Calculated properties

Q: What does LDA give for Pb2GeSn (space group P3m1)?
A: The cell volume is 256.8 Å³ and the number of formula units Z is 2.

Q: What does HSEsol give for Ti2Ni4SnGa (space group P4/mmm, No. 123)?
A: The cell volume V (Z = 1) is 104.2 Å³.

Task: estimate the PET-OMat-S (machine-learned potential) result for scheelite-type yttrium orthovanadate (space group I41/a, No. 88).
Answer: unit cell volume 292.3 Å³ and number of formula units Z 4

Task: estimate the SevenNet-l3i5 (machine-learned potential) result for Ta10Nb (space group C2/m, No. 12).
Answer: volume of the unit cell 403.2 Å³, number of formula units Z 2 and volume per atom 18.33 Å³

Task: estimate the r2SCAN result for Mo3Ge2N2 (space group P-6m2, No. 187).
Answer: volume of the conventional unit cell 88.97 Å³ and number of atoms in the cell 7

Task: estimate the PBEsol result for Cs3NaTe4 (space group Immm, No. 71).
Answer: unit cell volume 752.4 Å³, number of formula units Z 2 and volume per atom 47.02 Å³

Q: What does r2SCAN give for Rh2Ni7 (space group Fmmm)?
A: The unit cell volume (36 atoms) is 410.6 Å³.

Q: What does PET-MAD-S 1.6 (machine-learned potential) give for CdZnSSe (space group R3m, No. 160)?
A: The cell volume (hexagonal axes) is 287.9 Å³ and the number of atoms in the cell is 12.

Task: estimate the revPBE result for CsCl-type nickel monoaluminide.
Answer: conventional cell volume (2 atoms) 24.64 Å³

Q: What does MACE-MPA-0 (machine-learned potential) give for In2AlNAs2 (space group P3m1, No. 156)?
A: The conventional cell volume is 134.9 Å³ and the number of formula units Z is 1.

Q: What does PBEsol give for Cu2ZnSnSe3S (space group Cm, No. 8)?
A: The cell volume (Z = 2) is 348.8 Å³.

Task: estimate the SevenNet-l3i5 (machine-learned potential) result for WPO5 (space group Pnma).
Answer: unit-cell volume 414.9 Å³ and number of formula units Z 4